Simulation summary

- ScZn2In (space group P4/mmm): r2SCAN bulk modulus 80 GPa
- ZnPtIrO6 (space group P-31c): r2SCAN bulk modulus 148 GPa
- trigonal InAl₂P₂N (space group P3m1): PET-OMAD-S (machine-learned potential) bulk modulus 93 GPa
- tetragonal Fe₃RuPt₄ (space group I4/mmm): PBEsol (remark: not the ground state) bulk modulus 251 GPa
- olivine-type Mn2SiS4 (space group Pnma): r2SCAN bulk modulus 61 GPa
- hexagonal Mg₃Pt₃CuZn₂ (space group P-62m): r2SCAN bulk modulus 136 GPa
- cubic Nd₃InC (space group Pm-3m): r2SCAN bulk modulus 67 GPa
- monoclinic Sr₂YWO₆ (space group C2/m): r2SCAN+U bulk modulus 149 GPa
- TiFeCo4 (space group F-43m): r2SCAN bulk modulus 189 GPa
- monoclinic SrCaMnTiO₆ (space group P2₁): r2SCAN+U bulk modulus 191 GPa
- CrSn3(PO4)6 (space group R3): r2SCAN bulk modulus 61 GPa
- hexagonal PrRhIn (space group P-62m): r2SCAN bulk modulus 96 GPa